At the r²SCAN level, Y3ScH4 in P-43m shows a magnetic moment of 1.3 μB per formula unit.

According to r2SCAN+rVV10, TlInSb2O8 in C2 has a magnetic moment of 0.00 μB per formula unit.

At the r2SCAN+rVV10 level, Cs2GaAlTe4 in C2/c shows a magnetic moment of 0.00 μB per formula unit.

According to HSE, HfP2S6 in Fdd2 has a magnetic moment of 0.00 μB per formula unit.

At the r²SCAN level, BiMoO4 in Pnna (remark: the magnetic order is undecided) shows a magnetic moment of 0.91 μB per formula unit.

According to r²SCAN, Sc3Cu3Sb4 in I-43d has a magnetic moment of 0.00 μB per formula unit.

At the r2SCAN+rVV10 level, ZnAlSiSb3 in Cm shows a magnetic moment of 0.00 μB per formula unit.

At the GGA-PBE level, HfZrMnSi4 in Cmcm (remark: another spin order may be lower) shows a magnetic moment of 1.90 μB per formula unit.

At the r2SCAN+U level, SrLa3Cr4O12 in Cm shows a magnetic moment of 0.00 μB per formula unit.

According to r²SCAN, YIn2(BO3)3 in P-3c1 has a magnetic moment of 0.00 μB per formula unit.

At the r²SCAN level, NaTlMnO4 in P-3m1 shows a magnetic moment of 1.00 μB per formula unit.

At the r²SCAN level, FeNi2Au in I4/mmm (remark: the magnetic order is undecided) shows a magnetic moment of 4.4 μB per formula unit.